| crystal | space group | functional | remark | result |
|---|---|---|---|---|
| zinc antimonide (ZnSb2) | P2_1/c | r²SCAN with spin–orbit coupling | The undoped crystal's own electrons and holes change the coefficient by 10 μV/K or more up to 10¹⁸ per cm³ at 600 K and up to 10¹⁹ at 900 K, and the second set's often at heavier doping and lower temperature too. Those values hang on the gap, and on giving electrons and holes the same relaxation time. r2SCAN usually makes a gap too narrow. HSE06 gives these bands a gap of 0.80 eV | undoped conductivity σ divided by scattering time τ at 300 K 7.6e-05 ×10¹⁸ per Ω m s; undoped conductivity σ divided by scattering time τ at 600 K 0.040 ×10¹⁸ per Ω m s; undoped conductivity σ divided by scattering time τ at 900 K 0.41 ×10¹⁸ per Ω m s |
| barium lanthanum silver selenide (BaLaAgSe3) | Cmcm | r²SCAN with spin–orbit coupling | - | undoped conductivity σ divided by scattering time τ at 900 K 6.7e-05 ×10¹⁸ per Ω m s |
| InP5 | Pmc21 | HSE06 with spin–orbit coupling | - | undoped conductivity σ along lattice vector a divided by scattering time τ at 600 K 0.00094 ×10¹⁸ per Ω m s; undoped conductivity σ along lattice vector a divided by scattering time τ at 900 K 0.027 ×10¹⁸ per Ω m s; undoped electrical conductivity over relaxation time along the b axis at 600 K 0.0012 ×10¹⁸ per Ω m s; undoped electrical conductivity over relaxation time along the b axis at 900 K 0.039 ×10¹⁸ per Ω m s; intrinsic electrical conductivity in the c direction divided by the relaxation time at 600 K 0.0011 ×10¹⁸ per Ω m s; intrinsic electrical conductivity in the c direction divided by the relaxation time at 900 K 0.043 ×10¹⁸ per Ω m s |
| InMo3Se3 | P63/m | r²SCAN with spin–orbit coupling | The undoped crystal's own electrons and holes change the coefficient by 10 μV/K or more up to 10²⁰ per cm³ at 300 K, up to 10²⁰ at 600 K and up to 10²⁰ at 900 K, and the second set's often at heavier doping and lower temperature too. Those values, of which some even have their sign reversed, hang on the overlap, and on giving electrons and holes the same relaxation time. r2SCAN can close a real gap. HSE06 gives these bands no gap | undoped conductivity σ divided by scattering time τ at 300 K 58 ×10¹⁸ per Ω m s; undoped conductivity σ divided by scattering time τ at 600 K 65 ×10¹⁸ per Ω m s; undoped conductivity σ divided by scattering time τ at 900 K 65 ×10¹⁸ per Ω m s |
| silver bismuth tin selenide (Ag3Bi3SnSe8) | R-3m | r²SCAN with spin–orbit coupling | The undoped crystal's own electrons and holes change the coefficient by 10 μV/K or more up to 10¹⁹ per cm³ at 300 K, up to 10²⁰ at 600 K and up to 10²⁰ at 900 K, and the second set's often at heavier doping and lower temperature too. Those values hang on the gap, and on giving electrons and holes the same relaxation time. r2SCAN usually makes a gap too narrow. HSE06 gives these bands a gap of 0.45 eV | undoped conductivity σ along lattice vector a divided by scattering time τ at 300 K 0.55 ×10¹⁸ per Ω m s; undoped conductivity σ along lattice vector a divided by scattering time τ at 600 K 3.0 ×10¹⁸ per Ω m s; undoped conductivity σ along lattice vector a divided by scattering time τ at 900 K 7.3 ×10¹⁸ per Ω m s; intrinsic electrical conductivity in the c direction divided by the relaxation time at 300 K 0.30 ×10¹⁸ per Ω m s; intrinsic electrical conductivity in the c direction divided by the relaxation time at 600 K 1.8 ×10¹⁸ per Ω m s; intrinsic electrical conductivity in the c direction divided by the relaxation time at 900 K 4.7 ×10¹⁸ per Ω m s |
| calcium platinum oxide (Ca2Pt3O8) | R-3m | r²SCAN with spin–orbit coupling | The undoped crystal's own electrons and holes change the coefficient by 10 μV/K or more up to 10¹⁸ per cm³ at 900 K, and the second set's often at heavier doping and lower temperature too. Those values hang on the gap, and on giving electrons and holes the same relaxation time. r2SCAN usually makes a gap too narrow. HSE06 gives these bands a gap of 2.98 eV | undoped conductivity σ along lattice vector a divided by scattering time τ at 900 K 0.0013 ×10¹⁸ per Ω m s; intrinsic electrical conductivity in the c direction divided by the relaxation time at 900 K 0.0014 ×10¹⁸ per Ω m s |
| half-Heusler CuMgSb | F-43m | r²SCAN with spin–orbit coupling | The undoped crystal's own electrons and holes change the coefficient by 10 μV/K or more up to 10²¹ per cm³ at 300 K, up to 10²¹ at 600 K and up to 10²¹ at 900 K, and the second set's often at heavier doping and lower temperature too. Those values hang on the overlap, and on giving electrons and holes the same relaxation time. r2SCAN can close a real gap. HSE06 gives these bands no gap | undoped conductivity σ divided by scattering time τ at 300 K 90 ×10¹⁸ per Ω m s; undoped conductivity σ divided by scattering time τ at 600 K 93 ×10¹⁸ per Ω m s; undoped conductivity σ divided by scattering time τ at 900 K 97 ×10¹⁸ per Ω m s |
| copper hafnium telluride (Cu2HfTe3) | C2/m | HSE06 with spin–orbit coupling | - | electrical conductivity divided by relaxation time (undoped, third-best conducting axis, 300 K) 0.00029 ×10¹⁸ per Ω m s; electrical conductivity divided by relaxation time (undoped, third-best conducting axis, 600 K) 0.039 ×10¹⁸ per Ω m s; electrical conductivity divided by relaxation time (undoped, third-best conducting axis, 900 K) 0.24 ×10¹⁸ per Ω m s |